Calculated properties

When TiSn2O6 in P42/mnm (gap: G0W0, wavelength: 589, thickness: 500) is calculated with r2SCAN with independent particles and G0W0's gap, the polarization-dependent absorption edge shift is 0.33 eV, the abs. coeff. (589 nm) is 0.00 per μm, the theoretical maximum solar cell efficiency for a film 500 nm thick is 0.0 %, the high-frequency dielectric constant ε∞ in the independent-particle approximation is 4.18 and the Abbe number (νd) is 31.5.
When trigonal Cu₆Ge₂HI₆Br in P3m1 is calculated with r2SCAN with independent particles and HSE06's gap, the polarization-dependent absorption edge shift is 1.59 eV, the high-frequency dielectric constant ε∞ in the independent-particle approximation is 6.30, the theoretical maximum solar cell efficiency for a film 500 nm thick is 26.2 % and the abs. coeff. (589 nm) is 1.37 per μm.
We ran r2SCAN+rVV10 with independent particles and HSE06's gap on monoclinic InAlTe₃ in Cc and found that its polarization-dependent absorption edge shift is 0.27 eV, its high-frequency dielectric constant ε∞ in the independent-particle approximation is 8.27 and its abs. coeff. (589 nm) is 5.18 per μm.